Within DFT (r2SCAN), triclinic ordered Ta0.5Nb0.5P2 in #2 is found to have a computed band gap of 0.00 eV. An O atom occupying a Sb lattice site in trigonal calcium zinc antimonide CaZn2Sb2 in #164 was studied in r2SCAN+rVV10 with HSE06 band edges (remark: further charges may be stable), where its transition level above valence band (0/-1) equals 0.01 eV and its transition level below conduction band (0/-1) equals 0.49 eV. orthorhombic yttrium sulfide Y2S3 in #70 was studied in DFT (r2SCAN), where its density equals 3.49 g/cm³, its energy above competing phases equals 14 meV/atom and its cohesive energy equals 5.82 eV/atom. Experiment gives Y2S3 (P21/m) a cohesive energy of 5.91 eV per atom (heats of formation). Experiment gives Y2S3 (δ, P21/m) a density of 3.87 g/cm³. tetragonal beryllium tin antimonide BeSnSb2 in #122 (at 300 K) was studied in r2SCAN+rVV10, where its lattice thermal conductivity equals 20 W/(m K), its isotopically pure lattice thermal conductivity equals 21 W/(m K), its lattice thermal conductivity in 100 nm grains equals 5.8 W/(m K), its lattice thermal diffusivity equals 15 mm²/s, its isochoric heat capacity equals 1.34 MJ/(m³ K) and its heat capacity weighted anharmonic linewidth percent of frequency equals 0.45. CrMn2FeN in P4/mmm was studied in r2SCAN + SOC, where its orbital moments (spins along c, N) equals 0.003 μB. Within DFT (r2SCAN), LiSbO3 in Pnna (at 300 K) is found to have a frequency below which heat is carried (50%) of 66 cm-1 and a frequency below which heat is carried (90%) of 196 cm-1. monoclinic Rb2Pb2Te2S in #12 was studied in r2SCAN shifted to the HSE06 gap + SOC, where its computed onset above band gap equals 0.20 eV, its onset of direct absorption at 10 per μm equals 1.68 eV, its direct absorption at 589 nm equals 12 per μm and its efficiency of an ideal solar cell 0.5 μm thick by direct absorption equals 25.6 %. Within DFT (r2SCAN), Ti2ON in P4/mmm is found to have a hydrostatic bulk modulus of 243 GPa.